DFT-r2SCAN run on VAuO3 (space group Imma) finished: total spin moment = 0.00 μB per formula unit
DFT-r2SCAN run on Zn4CoMn (space group P4/mmm) (remark: doubtful: the cell isn't fully relaxed; another spin order may be lower) finished: total magnetic moment = 5.42 μB/formula unit
r²SCAN+rVV10 run on ReAg2Cl6 (space group R-3) finished: magnetic moment per formula unit = 0.00 μB
DFT-r2SCAN run on Fe3CsF10 (space group Pma2) finished: magnetic moment = 0.00 μB/formula unit
DFT-r2SCAN run on TaTi7 (space group Amm2) (remark: the magnetic order is undecided) finished: magnetic moment = 0.00 μB/formula unit
r²SCAN+D3 run on RbH3S2 (space group Cmc2_1) finished: net moment = 0.00 μB per formula unit
DFT-HSE06 run on Al4CaBaO8 (space group Imm2) finished: magnetic moment = 0.00 μB/formula unit
DFT-PBEsol run on Ta2Zr3N4 (space group P6_3/mmc) finished: total magnetic moment = 0.00 μB/formula unit